1. YbOBr in P4/nmm, no. 129, evaluated at temperature T = 300 K: r²SCAN+rVV10 median group velocity v_g of the heat carriers in the most thermally resistive direction 0.76 km/s, median heat-carrier lifetime in the least thermally conductive direction 28 ps
2. Ga2CaS4 in Cccm, no. 66, evaluated at temperature T = 300 K: DFT (r2SCAN) median group velocity v_g of the heat carriers in the most thermally resistive direction 1.9 km/s, median heat-carrier lifetime in the least thermally conductive direction 7.7 ps